{"compound": "Ba4BiBr3", "space_group": "Cmmm", "method": "r2SCAN+rVV10", "unit cell volume [Å³]": 615.4, "number of atoms in the cell": 16}
{"compound": "tetragonal manganese gallium nitride (Mn₃GaN)", "space_group": "P4/mmm, #123", "method": "MACE-MPA-0 (machine-learned potential)", "remark": "not the ground state", "unit cell volume (5 atoms) [Å³]": 55.02}
{"compound": "Rh6CoPt", "space_group": "Cmmm", "method": "PBEsol", "unit cell volume [Å³]": 214.4, "number of formula units Z": 2, "volume per atom [Å³]": 13.40}
{"compound": "tetragonal Ba₂LuWO₆", "space_group": "P4/mmm, #123", "method": "MACE-MPA-0 (machine-learned potential)", "unit cell volume [Å³]": 151.7, "number of atoms in the cell": 10}
{"compound": "CaZn3Se3Te", "space_group": "R3m", "method": "PET-OMAD-S (machine-learned potential)", "unit cell volume (hexagonal axes) [Å³]": 634.9, "number of atoms in the cell": 24}
{"compound": "monoclinic Sr₂Ir", "space_group": "C2/m, #12", "method": "LDA", "unit cell volume (Z = 4) [Å³]": 347.3}
{"compound": "SnSi7Ge8", "space_group": "Cm", "method": "GFN1-xTB (tight binding)", "unit cell volume [Å³]": 755.9, "number of atoms in the cell": 32, "volume per atom [Å³]": 23.62}
{"compound": "cubic Ni₄Al₃Ge", "space_group": "Im3̄m, #229", "method": "PBEsol", "unit cell volume (16 atoms) [Å³]": 188.4}
{"compound": "monoclinic IrAl₃", "space_group": "C2/m, #12", "method": "PET-OMat-S (machine-learned potential)", "unit cell volume [Å³]": 118.5, "number of atoms in the cell": 8, "volume per atom [Å³]": 14.82}
{"compound": "monoclinic YNbN₂I₂", "space_group": "P2₁/m, #11", "method": "r2SCAN+D4", "unit cell volume [Å³]": 302.6, "number of atoms in the cell": 12}
{"compound": "InGa3As4", "space_group": "Pm-3m", "method": "r2SCAN", "unit cell volume (8 atoms) [Å³]": 160.5}
{"compound": "cubic HfSb", "space_group": "P2₁3, #198", "method": "HSE06", "unit cell volume [Å³]": 175.8, "number of formula units Z": 4}